First-principles data

When Ag4BrCl3 [Pm-3m] is calculated with r2SCAN, the CBM effective mass is 0.28 m0. When GeC (germanium carbide) [R-3m] is calculated with PBEsol, the Debye temperature from elastic constants is 686.7 K.